Calculated properties

We ran HSE06 on Zn2Pt3Ta (space group P4/mmm, no. 123) (lattice fixed to that of VPt3Zn2) and found that its D(E) averaged from about 0.2 eV below to about 0.2 eV above EF is 0.259 states/eV per atom.
We ran r²SCAN on W2TbLiO8 (space group P2/c, no. 13) and found that its volume per atom is 12.2 Å³/atom.
When C3H9ClSi (space group P21/m, no. 11) (at p = 1 GPa) is calculated with r2SCAN+D3(BJ), the computed Eg is 6.71 eV.
We ran r2SCAN with HSE06 band edges on an arsenic-on-sulfur substitution in Ag4P2S7 (space group C2/c, no. 15) (Wyck. 4e, frac. coords [0, -0.0, 0.25]) and found that its PL FWHM (300 K, electron capture, initial charge 0) is 0.29 eV.
When ZnHfOx glass (Zn:Hf = 80:20) is calculated with r2SCAN+rVV10 (remark: a learned potential made the glass; this method failed its lab check; its conductivities tend to be low), the AF thermal conductivity at room temperature is 0.754 W/(m K) and the thermal diffusivity a (T = 300 K) is 0.282 mm²/s.
We ran r²SCAN on the Pb3Zr5Si(11-20) surface (space group P63/mcm, no. 193) and found that its surface energy per unit area is 1.41 J/m².
When AlCu3Ba2Ge4 (space group P-4m2, no. 115) is calculated with r²SCAN, the Ba 5d projected DOS at the Fermi level (states/eV per Ba atom) is 0.37, the Cu 3d projected DOS at the Fermi level (states/eV per Cu atom) is 0.17, the Al 3p projected DOS at the Fermi level (states/eV per Al atom) is 0.087, the Ge 4s projected DOS at the Fermi level (states/eV per Ge atom) is 0.034 and the Ge 4p projected DOS at the Fermi level (states/eV per Ge atom) is 0.52.
When monoclinic dysprosium orthoniobate (for T = 300 K) is calculated with r²SCAN, the lattice thermal conductivity κL of an individual 100 nm crystallite along the a axis is 4.0 W/(m K), the κL along b in a single 100 nm grain is 3.0 W/(m K) and the κL ∥ c (within one 100 nm grain) is 4.2 W/(m K).
We ran r²SCAN on KAlSe2O8 (space group P-3, no. 147) and found that its mn* parallel to the (001) plane is 0.60 mₑ and its me* along c is 0.75 mₑ.
We ran r²SCAN on Be2Hf (space group P6/mmm, no. 191) and found that its plasma frequency ωp is 5.59 eV, its square root of the mean-square Fermi velocity is 5.63 ×10⁵ m/s, its product of resistivity and mean free path is 9.01 ×10⁻¹⁶ Ω m², its smallest intraband plasma frequency is 5.18 eV, its max. plasma freq. is 6.34 eV and its product of resistivity and electron mean free path along the most favourable axis is 6.99 ×10⁻¹⁶ Ω m².
When BaTaCoO6 (space group P312) (spins up-up-down) is calculated with PBEsol, the net spin moment is 0.07 μB/atom.
When BaMn2As2 (space group I4/mmm) is calculated with r²SCAN, the Mn NQCC (absolute value) is 17.7 MHz, the frequency of the uppermost Mn NQR line is 5.32 MHz, the principal EFG component Vzz at the As site is -1.07 ×10²¹ V/m², the EFG asymmetry parameter η at the As site is 0.00, the As NQCC (absolute value) is 8.05 MHz and the frequency of the uppermost As NQR line is 4.03 MHz.
When UCa4N4 (space group C2/m, no. 12) is calculated with r²SCAN, the effective mass of electrons along the crystallographic b axis is 1.6 mₑ, the electron eff. mass (13° off the (100) normal) is 2.6 mₑ and the electron m* at 13° relative to the c axis is 5.7 mₑ.
We ran r²SCAN on Mg2Sc6N (space group Fm-3m) (remark: without LO-TO splitting) and found that its ω_max(Γ) is 400 cm^-1.
When C10H13NOS (space group P-1, no. 2) is calculated with r2SCAN+rVV10, the C45 is 1.8 GPa, the C46 is 0.2 GPa and the C56 is 0.1 GPa.
We ran HSE06 on trisilicon octachloride (space group F-43c, no. 219) and found that its computed Eg is 5.90 eV.
We ran r2SCAN+rVV10 on InSbTe3 (space group Pnma, no. 62) and found that its Pugh ratio (K/G) is 1.90, its compressional wave velocity is 2.28 km s⁻¹, its sound velocity vT (shear mode) is 1.27 km s⁻¹, its average elastic wave velocity vm is 1.41 km s⁻¹, its Debye characteristic temperature is 129 K and its minimum lattice thermal conductivity is 0.25 W/(m K).
We ran PET-OMAD-S (machine-learned potential) on AgHf2N (space group P63/mmc, no. 194) and found that its ΔEf is -0.98 eV per atom.
When Ga4Ag2PdBa (space group R-3m, no. 166) is calculated with r²SCAN, the barium 5p occupation number per atom is 5.9, the barium 5p band centre (filled states only, Fermi level at zero) is -13.88 eV, the palladium 4d occupation number per atom is 9.3, the palladium 4d band centre (filled states only, Fermi level at zero) is -3.55 eV, the silver 4d occupation number per atom is 9.7 and the silver 4d band centre (filled states only, Fermi level at zero) is -5.52 eV.
When Ru on W's site in 2H-WS2 (space group P63/mmc) is calculated with HSE06, the PL FWHM (300 K, electron capture, initial charge +1) is 0.25 eV.
We ran r2SCAN+rVV10 on the NaTl-type InNa(111) surface and found that its E_vac − EF is 2.64 eV.
We ran r2SCAN+rVV10 on LiGeSbTe3 (space group P3m1, no. 156) and found that its mass per unit volume is 5.82 g/cm^3, its formation energy ΔEcp relative to the most competing phases is 34 meV per atom and its cohesive energy per atom is 2.99 eV per atom.
We ran r²SCAN on CoMnCr2 (space group Pmmm, no. 47) and found that its average interband ε₂ between 800 and 2500 nm is 26.
We ran r2SCAN+rVV10 on ordered InTe0.5S2.5 (space group P1, no. 1) and found that its shear modulus of elasticity is 10 GPa and its E is 27 GPa.